Computed values

crystal  space group  theory  result
RbMg$_4$P$_2$As  P4/mmm  r2SCAN+D3(BJ)  cell volume 194.5 Å³; number of atoms in the cell 8; volume per atom 24.32 Å³
SiC  Pmm2  GFN1-xTB (tight binding)  volume of the unit cell 90.87 Å³; number of formula units Z 4
V$_3$W$_3$Si$_2$  R32  r2SCAN meta-GGA  unit-cell volume (hexagonal axes, Z = 3) 329.8 Å³; volume per atom 13.74 Å³
In$_5$AlP$_6$  Pm  r2SCAN meta-GGA  cell volume V (Z = 1) 297.0 Å³; volume per atom 24.75 Å³
CeP$_5$  P2$_1$/m  r2SCAN meta-GGA  cell volume V 254.0 Å³; number of atoms in the cell 12; volume per atom 21.17 Å³
LaNbO$_4$  I4$_1$/amd  r2SCAN meta-GGA  unit cell volume 396.2 Å³; number of atoms in the cell 24; volume per atom 16.51 Å³
WTiN  P2/m  PET-OMAD-S (machine-learned potential)  unit cell volume (Z = 2) 71.28 Å³
V$_4$MoAl  P4/mmm  r2SCAN meta-GGA  unit-cell volume 85.50 Å³; number of formula units Z 1
Ho$_3$Fe$_4$Ge$_4$  Immm  DFT (PBE)  volume of the unit cell (22 atoms) 376.4 Å³; volume per atom 17.11 Å³
Mo2Co6P3  Pmmn  r2SCAN meta-GGA  volume of the conventional unit cell 251.7 Å³; number of formula units Z 2; volume per atom 11.44 Å³
B$_4$N$_3$P  R$\bar{3}$m  DFT-LDA  unit-cell volume (hexagonal axes, 48 atoms) 520.0 Å³
baddeleyite-type TaNO  -  r2SCAN meta-GGA  unit-cell volume (Z = 4) 128.0 Å³; volume per atom 10.66 Å³
Zr$_4$C$_3$  R$\bar{3}$m  r2SCAN meta-GGA  cell volume (hexagonal axes) 315.0 Å³; number of atoms in the cell 21; volume per atom 15.00 Å³
HfV2Se6  C2/m  r2SCAN+rVV10  cell volume (Z = 2) 407.0 Å³
Cr2Fe3Ge2  R3m  r2SCAN meta-GGA  unit cell volume (hexagonal axes) 280.1 Å³; number of atoms in the cell 21
CaMgLuWO$_6$  Cm  HSE06 hybrid DFT  cell volume 244.1 Å³; number of atoms in the cell 20
AgUI$_6$  P$\bar{3}$1m  r2SCAN+rVV10  unit cell volume (Z = 1) 319.6 Å³; volume per atom 39.95 Å³
ScCN$_2$F  Cmcm  r2SCAN meta-GGA  unit-cell volume (20 atoms) 211.3 Å³
MgCdZn3S5  R3m  PET-MAD-S 1.6 (machine-learned potential)  cell volume (hexagonal axes) 638.4 Å³; number of atoms in the cell 30
Mg$_4$Nb$_6$O$_{19}$  I23  r2SCAN+rVV10  volume of the conventional unit cell 679.8 Å³; number of formula units Z 2; volume per atom 11.72 Å³
RuPdGeSi  P21  DFT (PBEsol)  conventional cell volume (Z = 2) 110.1 Å³
Sr$_2$MgGe$_2$N$_2$  P2$_1$/m  r2SCAN meta-GGA  unit cell volume (14 atoms) 282.0 Å³
HfZrSi$_2$C$_4$  P3m1  PET-OMat-S (machine-learned potential)  conventional cell volume (8 atoms) 107.0 Å³
ZrPtSn  F$\bar{4}$3m  r2SCAN meta-GGA  unit cell volume 259.4 Å³; number of formula units Z 4